Calculated properties

formula, space group, theory, orbital moment of the most magnetic atom in PBEsol [μB]
B2 Fe1 W2, P4/mbm, PBEsol with spin-orbit coupling in second variation, 0.123